crystal & symmetry & system & experimental value & functional & remark & result \\
\hline
Al6Si5 & R-3c, no. 167 & uniaxial [0001] strain of -1% & - & r2SCAN & - & computed band gap 0.8 eV \\
hexagonal TiSe(10-10) on cubic BaF2(110) & - & - & - & r2SCAN+rVV10 with HSE06 band edges & this method failed a lab check: a barrier's change between two metals on one substrate & electron barrier 4.43 eV; hole barrier 4.40 eV \\
Co8HfMg3 & R3m, no. 160 & - & - & r2SCAN & - & net magnetic moment 1.0 μB per atom \\
GeNi2Rh & Fmmm, no. 69 & - & - & r2SCAN & - & width of hyperbolic range 0.00 eV; mean interband ε2 from 800 to 2500 nm 48 \\
MnRuTi2 & Fm-3m, no. 225 & - & - & PBEsol & - & lowest optical phonon at the zone centre (negative if imaginary) 225.0 cm⁻¹ \\
W3Rh5 & Amm2 & neutral W vacancy (site 2 of 3), 32-atom cell, W-rich & - & HSE06 & doubtful: it includes the strain energy of another functional's geometry & formation energy 2.1 eV \\
LiO3P & P21/c, no. 14 & - & LiO3P (amorphous): bulk modulus = 35.1 GPa (293 K) & r2SCAN & - & bulk modulus 35 GPa \\
N8Na4U3Zn & R-3m, no. 166 & - & - & r2SCAN & - & bulk over shear modulus 4.84; longitudinal sound speed 4.21 km/s; transverse sound speed 1.69 km/s; mean sound speed 1.92 km/s; Debye temperature 237 K; minimum lattice thermal conductivity 0.73 W/(m K) \\
Cs2Li2Se4U & C2/m, no. 12 & - & - & r2SCAN+rVV10 & - & field gradient Vzz (Cs) -6.50 ×10²¹ V/m²; field gradient's asymmetry (Cs) 0.03; quadrupole coupling size (Cs) 0.539 MHz; highest NQR line (Cs) 0.115 MHz; field gradient Vzz (Li) -0.044 ×10²¹ V/m²; field gradient's asymmetry (Li) 0.90 \\
Eu2I5K & P21/c, no. 14 & - & - & r2SCAN+rVV10 & - & elastic constant (C46) 0.2 GPa \\
TaNi4B2 & Cmmm & - & - & r2SCAN & - & shear modulus 132 GPa; Young's modulus 340 GPa; Poisson ratio 0.29; density 10.6 g/cm³; hydrostatic bulk modulus 268 GPa; universal anisotropy index 0.65 \\
AsPd2Sn & P21/c, no. 14 & - & - & r2SCAN & - & states at Fermi level with spin-orbit coupling 0.40 per eV per atom \\
low-temperature La2O6W & - & conduction-band electrons & - & r2SCAN + SOC & The electrons are so heavy that they may hop rather than move in bands, which the calculation assumes & Seebeck coefficient at 300 K (doping 1e+18 per cm³) -708 μV/K; Seebeck coefficient at 300 K (doping 1e+19 per cm³) -510 μV/K; Seebeck coefficient at 300 K (doping 1e+20 per cm³) -311 μV/K; Seebeck coefficient at 300 K (doping 1e+21 per cm³) -104 μV/K \\
CaPtSb & Pnma, no. 62 & (100) surface plane, top layer Ca, then PtSb & - & r2SCAN & - & work function 2.4 eV \\
Ba2IrO6Zr & Fm-3m, no. 225 & - & - & r2SCAN & - & site moments (Ir) 0.46 μB; site moments (O) 0.07 μB \\
CoRh2W & Ama2, no. 40 & neutral Co-on-W antisite, 32 atoms per supercell & - & HSE06 & - & density of states within about 0.4 eV of the Fermi level 0.343 states/eV per atom; spin polarisation near the Fermi level -6.60 %; largest spin moment on one atom 2.440 μB \\
Ba3CaS4 & Pm-3m & - & - & HSE06 & - & computed band gap 3.2 eV \\
GaHfMgPt & F-43m, no. 216 & - & - & r2SCAN & - & states at Fermi level with spin-orbit coupling 0.35 per eV per atom \\
AlB4Cr & Immm, no. 71 & - & - & r2SCAN & - & net magnetic moment 0.0 μB per atom \\
Al5Se8 & F-43m, no. 216 & (001) surface plane, 10.4 Å thick film & - & HSE06 & - & density of states within about 0.2 eV of the Fermi level 0.183 states/eV per atom \\
dimer-phase Cs3I9Sb2 & - & - & - & r2SCAN & - & net magnetic moment 0.0 μB per atom \\
beta-BiFeO3 & Pnma, no. 62 & at a pressure of 4 GPa & BiFeO3 (perovskite): saturation moment per atom = 0.01 μB (in a saturating field, 5 K, weak ferromagnetism of canted antiferromagnet, epitaxial film, SQUID magnetometry) & HSE06 & not the ground state & net magnetic moment 1.0 μB per atom \\
AlNi/a-Al2O3 gate stack & - & - & - & r2SCAN & a learned potential made the glass; this method failed a lab check: effective work function on HfO₂ & effective work function 3.815 eV \\
ErPtSn & P-62m, no. 189 & - & - & r2SCAN & - & field gradient Vzz (Sn) 7.82 ×10²¹ V/m²; field gradient's asymmetry (Sn) 0.63 \\